Calculated properties

Within SCAN+rVV10, Bi1 Sb2 Te3 in P3̄m1, No. 164 is found to have a unit cell volume of 387.2 Å³, a number of formula units Z of 2 and a volume per atom of 32.26 Å³.